Computed values

Sr2Bi2O2Te3 [C2/m]; r2SCAN+SOC (remark: The undoped crystal's own electrons and holes change the coefficient by 10 μV/K or more up to 10¹⁹ per cm³ at 900 K, and the second set's often at heavier doping and lower temperature too. Those values hang on the gap, and on giving electrons and holes the same relaxation time. r2SCAN usually makes a gap too narrow. HSE06 gives these bands a gap of 0.84 eV); intrinsic Seebeck coefficient at 600 K with DOS scattering 545 uV/K; intrinsic Seebeck coefficient at 900 K with DOS scattering 373 uV/K
skutterudite YRu4P12; r2SCAN meta-GGA; heat of formation -0.72 eV atom⁻¹
KZnAuSe2 [No. 67]; HSE06 hybrid DFT; calculated band gap 2.14 eV
C32H28F6N8O4Zn [No. 2]; r2SCAN+rVV10; modulus of elasticity in shear 6.2 GPa; Young's modulus 16.3 GPa; Poisson's ratio σ 0.32; mass density 1.67 g/cm³; bulk modulus −V(∂P/∂V) 13.4 GPa; universal anisotropy 2.7
Sc2Mo4Si5 [No. 72]; r2SCAN meta-GGA; C11 375 GPa; C12 135 GPa; C13 78.7 GPa; C22 369 GPa; C23 98.0 GPa; C33 355 GPa
HfSn2 [No. 140]; HSE06 hybrid DFT; mean atomic volume 25.7 A^3/atom
La5BiTe4 [No. 139]; r2SCAN+rVV10; g(EF) 0.61 per eV per atom
HfPt5Al4 [P4/mmm]; DFT-LDA; N(E) within ~0.2 eV of EF 0.429 states/eV per atom
BaSrGdBiO6 [P-1]; r2SCAN meta-GGA; phonon MFP at 50% of cumulative κL at 300 K from the Boltzmann transport equation with r2SCAN 22.8 nm; four-phonon scattering rate of heat-carrying phonons normalized to their total rate at 300 K (Boltzmann equation, r2SCAN functional) 17.9 %
amorphous Ta69Si31 oxide; r2SCAN+rVV10 (remark: a learned potential made the glass); ρ 5.957 g/cm³; Young's modulus 84.691 GPa; average cation coordination 5.092; average bond length 1.862 Å; energy of formation -3.001 eV atom⁻¹
FeRh3Ni3 [I4mm], on the lattice of FeCo3Ni3; SCAN+rVV10; net magnetization 0.76 Bohr magnetons per atom
RbKCaCl4 [No. 107]; r2SCAN+rVV10 shifted to the HSE06 gap; real part of the refractive index at 589 nm with the electric field perpendicular to c 1.59; c-axis refractive index at 589 nm 1.60
orthorhombic BiNbO4, Bi(4f7/2) photoemission peak; HSE06 hybrid DFT; core-electron binding energy (CEBE) measured from the VB top 155.19 eV
C2H10As2N2O4 [No. 15]; r2SCAN+rVV10 and r2SCAN; electron Fröhlich coupling constant 3.90; Eb (electron polaron) 252 meV; Fröhlich polaron coupling constant for holes 4.41; h⁺ polaron binding energy 283 meV; mean energy of the longitudinal polar phonons 61 meV
tetragonal ZnP2 (001) on top of tetragonal AlInP2 (001) [zincblende (100)]; r2SCAN+rVV10; ideal work of separation 0.57 J/m2; shortest interatomic distance across the interface 2.46 Å; interface dipole 0.03 eV
BaSrCrMoO6 [No. 216]; r2SCAN meta-GGA; net magnetization 0.20 Bohr magnetons per atom